First-principles data

DFT-r2SCAN gives the La-Ru-Zn compound La2RuZn6 [C2/m] a La 5d PDOS at E_F (states/eV/La atom) of 0.71, a La 4f PDOS at E_F (states/eV/La atom) of 0.077, a Ru 4d PDOS at E_F (states/eV/Ru atom) of 0.57 and a Zn 3d PDOS at E_F (states/eV/Zn atom) of 0.009.
DFT-r2SCAN gives scandium nickel arsenide (ScNi2As2) [P4/nmm] a Sc 3d PDOS at E_F (states/eV/Sc atom) of 0.59, a Ni 3d PDOS at E_F (states/eV/Ni atom) of 0.67, an As 4s PDOS at E_F (states/eV/As atom) of 0.058 and an As 4p PDOS at E_F (states/eV/As atom) of 0.33.
DFT-r2SCAN predicts that the La-Co-Al compound La2Co3Al9 [C2/c] has a La 5d PDOS at E_F (states/eV/La atom) of 0.70, a La 4f PDOS at E_F (states/eV/La atom) of 0.069, a Co 3d PDOS at E_F (states/eV/Co atom) of 0.87 and an Al 3p PDOS at E_F (states/eV/Al atom) of 0.26.
DFT-r2SCAN predicts that the Ag-Cu-Al compound Ag2CuAl [P4mm] has an Ag 4d PDOS at E_F (states/eV/Ag atom) of 0.046, a Cu 3d PDOS at E_F (states/eV/Cu atom) of 0.080 and an Al 3p PDOS at E_F (states/eV/Al atom) of 0.31.
r²SCAN+U gives silver manganese zirconium oxide (Ag3Mn4ZrO12) [Im-3] an Ag 4d PDOS at E_F (states/eV/Ag atom) of 0.12, a Mn 3d PDOS at E_F (states/eV/Mn atom) of 0.39, a Zr 4d PDOS at E_F (states/eV/Zr atom) of 0.039 and an O 2p PDOS at E_F (states/eV/O atom) of 0.11.
r²SCAN+rVV10 gives barium niobium arsenide (Ba4NbAs4) [P42/nmc] a Ba 5d PDOS at E_F (states/eV/Ba atom) of 0.53, a Nb 4d PDOS at E_F (states/eV/Nb atom) of 0.73, an As 4s PDOS at E_F (states/eV/As atom) of 0.010 and an As 4p PDOS at E_F (states/eV/As atom) of 0.094.
DFT-r2SCAN predicts that HfTa3Ga2 [Fmm2] has a Hf 5d PDOS at E_F (states/eV/Hf atom) of 0.60, a Ta 5d PDOS at E_F (states/eV/Ta atom) of 0.66, a Ga 4s PDOS at E_F (states/eV/Ga atom) of 0.006 and a Ga 4p PDOS at E_F (states/eV/Ga atom) of 0.083.
DFT-r2SCAN predicts that the Hf-Zr compound HfZr3 [P63/mmc] has a Hf 5d PDOS at E_F (states/eV/Hf atom) of 0.59 and a Zr 4d PDOS at E_F (states/eV/Zr atom) of 0.63.
DFT-r2SCAN gives Co5Pt [Cm] a Co 3d PDOS at E_F (states/eV/Co atom) of 0.74 and a Pt 5d PDOS at E_F (states/eV/Pt atom) of 0.29.
DFT-r2SCAN predicts that ScHf4Zr3N8 [R-3m] has a Sc 3d PDOS at E_F (states/eV/Sc atom) of 0.41, a Hf 5d PDOS at E_F (states/eV/Hf atom) of 0.41, a Zr 4d PDOS at E_F (states/eV/Zr atom) of 0.62 and a N 2p PDOS at E_F (states/eV/N atom) of 0.10.
DFT-r2SCAN predicts that Ag2ZnF5 [Cmcm] has an Ag 4d PDOS at E_F (states/eV/Ag atom) of 0.60, a Zn 3d PDOS at E_F (states/eV/Zn atom) of 0.017 and a F 2p PDOS at E_F (states/eV/F atom) of 0.11.
DFT-r2SCAN gives the V-Mo-Au compound V2MoAu [P4/nmm] a V 3d PDOS at E_F (states/eV/V atom) of 0.90, a Mo 4d PDOS at E_F (states/eV/Mo atom) of 0.27 and an Au 5d PDOS at E_F (states/eV/Au atom) of 0.14.
r²SCAN+rVV10 gives CaSc4Te6 [Cmcm] a Ca 3d PDOS at E_F (states/eV/Ca atom) of 0.076, a Sc 3d PDOS at E_F (states/eV/Sc atom) of 1.05, a Te 5s PDOS at E_F (states/eV/Te atom) of 0.004 and a Te 5p PDOS at E_F (states/eV/Te atom) of 0.064.
r²SCAN+rVV10 predicts that AuCu3-type LaBi3 has a La 5d PDOS at E_F (states/eV/La atom) of 0.42, a La 4f PDOS at E_F (states/eV/La atom) of 0.17, a Bi 6s PDOS at E_F (states/eV/Bi atom) of 0.033 and a Bi 6p PDOS at E_F (states/eV/Bi atom) of 0.47.
DFT-r2SCAN predicts that the Sc-W-Rh compound ScWRh6 [P4/mmm] has a Sc 3d PDOS at E_F (states/eV/Sc atom) of 0.24, a W 5d PDOS at E_F (states/eV/W atom) of 0.38 and a Rh 4d PDOS at E_F (states/eV/Rh atom) of 0.53.
r²SCAN+rVV10 predicts that indium tin selenide (InSnSe) [I4/mmm] has an In 5s PDOS at E_F (states/eV/In atom) of 0.23, an In 5p PDOS at E_F (states/eV/In atom) of 0.088, a Sn 5s PDOS at E_F (states/eV/Sn atom) of 0.051, a Sn 5p PDOS at E_F (states/eV/Sn atom) of 0.32 and a Se 4p PDOS at E_F (states/eV/Se atom) of 0.18.
DFT-r2SCAN gives Ti10Ge3Sb3 [P-62m] a Ti 3d PDOS at E_F (states/eV/Ti atom) of 1.01, a Ge 4s PDOS at E_F (states/eV/Ge atom) of 0.007, a Ge 4p PDOS at E_F (states/eV/Ge atom) of 0.064, a Sb 5s PDOS at E_F (states/eV/Sb atom) of 0.008 and a Sb 5p PDOS at E_F (states/eV/Sb atom) of 0.052.
DFT-r2SCAN predicts that lanthanum silver indium germanide (La3AgIn3Ge2) [P-62m] has a La 5d PDOS at E_F (states/eV/La atom) of 0.80, a La 4f PDOS at E_F (states/eV/La atom) of 0.092, an Ag 4d PDOS at E_F (states/eV/Ag atom) of 0.14, an In 5s PDOS at E_F (states/eV/In atom) of 0.096, an In 5p PDOS at E_F (states/eV/In atom) of 0.31 and a Ge 4s PDOS at E_F (states/eV/Ge atom) of 0.029.
r²SCAN+rVV10 predicts that bismuth antimonide (BiSb) [Imm2] has a Bi 6s PDOS at E_F (states/eV/Bi atom) of 0.005, a Bi 6p PDOS at E_F (states/eV/Bi atom) of 0.012, a Sb 5s PDOS at E_F (states/eV/Sb atom) of 0.001 and a Sb 5p PDOS at E_F (states/eV/Sb atom) of 0.039.
DFT-r2SCAN gives the Hf-Ti-Mn compound HfTiMn2 [P4/mmm] a Hf 5d PDOS at E_F (states/eV/Hf atom) of 0.83, a Ti 3d PDOS at E_F (states/eV/Ti atom) of 1.05 and a Mn 3d PDOS at E_F (states/eV/Mn atom) of 0.88.
r²SCAN+rVV10 gives NaPbBi [Cmc21] a Pb 6s PDOS at E_F (states/eV/Pb atom) of 0.048, a Pb 6p PDOS at E_F (states/eV/Pb atom) of 0.22, a Bi 6s PDOS at E_F (states/eV/Bi atom) of 0.031 and a Bi 6p PDOS at E_F (states/eV/Bi atom) of 0.21.
r²SCAN+U predicts that Sr7CaCo4Fe4O24 [R3m] has a Sr 4d PDOS at E_F (states/eV/Sr atom) of 0.003, a Ca 3d PDOS at E_F (states/eV/Ca atom) of 0.002, a Co 3d PDOS at E_F (states/eV/Co atom) of 0.12, a Fe 3d PDOS at E_F (states/eV/Fe atom) of 0.10 and an O 2p PDOS at E_F (states/eV/O atom) of 0.17.
DFT-r2SCAN predicts that the Cs-Ag-Au compound Cs2AgAu [Amm2] has an Ag 4d PDOS at E_F (states/eV/Ag atom) of 0.001 and an Au 5d PDOS at E_F (states/eV/Au atom) of 0.002.
DFT-r2SCAN gives Co2Rh5Pt5 [C2/m] a Co 3d PDOS at E_F (states/eV/Co atom) of 0.98, a Rh 4d PDOS at E_F (states/eV/Rh atom) of 1.32 and a Pt 5d PDOS at E_F (states/eV/Pt atom) of 0.74.
DFT-r2SCAN predicts that the Sc-Ta-Ru compound ScTaRu2 [P4/mmm] has a Sc 3d PDOS at E_F (states/eV/Sc atom) of 0.11, a Ta 5d PDOS at E_F (states/eV/Ta atom) of 0.23 and a Ru 4d PDOS at E_F (states/eV/Ru atom) of 0.12.
DFT-r2SCAN gives Ag2Ga6Al [R3] an Ag 4d PDOS at E_F (states/eV/Ag atom) of 0.061, a Ga 4s PDOS at E_F (states/eV/Ga atom) of 0.10, a Ga 4p PDOS at E_F (states/eV/Ga atom) of 0.28 and an Al 3p PDOS at E_F (states/eV/Al atom) of 0.25.
DFT-r2SCAN gives the Co-Ni compound CoNi2 [I41/amd] a Co 3d PDOS at E_F (states/eV/Co atom) of 0.95 and a Ni 3d PDOS at E_F (states/eV/Ni atom) of 0.57.
DFT-r2SCAN predicts that zirconium tin silicide (Zr5Sn3Si) [P63/mcm] has a Zr 4d PDOS at E_F (states/eV/Zr atom) of 0.77, a Sn 5s PDOS at E_F (states/eV/Sn atom) of 0.009, a Sn 5p PDOS at E_F (states/eV/Sn atom) of 0.12 and a Si 3p PDOS at E_F (states/eV/Si atom) of 0.20.
DFT-r2SCAN predicts that RhAu2Zn4 [I4/mmm] has a Rh 4d PDOS at E_F (states/eV/Rh atom) of 0.56, an Au 5d PDOS at E_F (states/eV/Au atom) of 0.075 and a Zn 3d PDOS at E_F (states/eV/Zn atom) of 0.010.
DFT-r2SCAN predicts that the Sc-Pd-Bi compound Sc2Pd2Bi [P4/mbm] has a Sc 3d PDOS at E_F (states/eV/Sc atom) of 0.76, a Pd 4d PDOS at E_F (states/eV/Pd atom) of 0.12, a Bi 6s PDOS at E_F (states/eV/Bi atom) of 0.047 and a Bi 6p PDOS at E_F (states/eV/Bi atom) of 0.32.
DFT-r2SCAN gives the La-Rh-Ga compound La2Rh2Ga [Cmce] a La 5d PDOS at E_F (states/eV/La atom) of 0.95, a La 4f PDOS at E_F (states/eV/La atom) of 0.11, a Rh 4d PDOS at E_F (states/eV/Rh atom) of 0.41, a Ga 4s PDOS at E_F (states/eV/Ga atom) of 0.051 and a Ga 4p PDOS at E_F (states/eV/Ga atom) of 0.76.
DFT-r2SCAN predicts that the Hf-V-Ga compound HfV5Ga6 [Cmmm] has a Hf 5d PDOS at E_F (states/eV/Hf atom) of 0.42, a V 3d PDOS at E_F (states/eV/V atom) of 0.66, a Ga 4s PDOS at E_F (states/eV/Ga atom) of 0.025 and a Ga 4p PDOS at E_F (states/eV/Ga atom) of 0.12.